crystal & symmetry & case & method & remark & E$_{surf}$ [J m-2] \\
\hline
rhombohedral HgCdSeS & R3m, rhombohedral & (01$\bar{1}$5)-oriented surface & r2SCAN+rVV10 & may be polar & 0.54 \\
tetragonal VAl$_{14}$ & P4$_2$/mnm, tetragonal & (1 1 1)-oriented surface & r2SCAN & - & 1.02 \\
Ba3Mn2WO9 & P-3m1 & (10-11) surface, ending in half a plane of BaO over MnO2 & r2SCAN & - & 1.04 \\
orthorhombic Mn$_2$CoGe & Imm2, orthorhombic & (1 0 0)-oriented surface & r2SCAN & - & 1.58 \\
tetragonal Pb$_4$SnTe$_5$ & I4/mmm, tetragonal & (0 0 1)-oriented surface, 16.0 Å film & PBEsol & - & 0.25 \\
orthorhombic MnIrB & Cmcm, orthorhombic & (1 0 1)-oriented surface & r2SCAN & - & 2.02 \\
triclinic KBa$_7$W$_8$O$_{32}$ & P1, triclinic & (2 1 0)-oriented surface & r2SCAN & may be polar & 0.48 \\
Sr2MgUO6 & P21/c & (111) surface & r2SCAN & - & 1.14 \\